Compound & Space group & Case & Functional & Remark & Result \\
\hline
Bi4GeS7 & Cm & holes & r2SCAN with spin–orbit coupling & The undoped crystal's own electrons and holes change the coefficient by 10 μV/K or more up to 10¹⁹ per cm³ at 600 K and up to 10²⁰ at 900 K, and the second set's often at heavier doping and lower temperature too. Those values, of which some even have their sign reversed, hang on the gap, and on giving electrons and holes the same relaxation time. r2SCAN usually makes a gap too narrow. HSE06 gives these bands a gap of 0.56 eV & thermoelectric power at 600 K and a carrier density of 1e+18 cm⁻³ -108 uV/K; thermoelectric power at 600 K and a carrier density of 1e+19 cm⁻³ 313 uV/K; thermoelectric power at 600 K and a carrier density of 1e+20 cm⁻³ 285 uV/K; thermoelectric power at 600 K and a carrier density of 1e+21 cm⁻³ 100 uV/K \\
Cd$_2$SnCuO$_4$ & Imm2 & - & r2SCAN+rVV10 & - & density of states within about 0.2 eV of the Fermi energy 0.259 states/eV per atom \\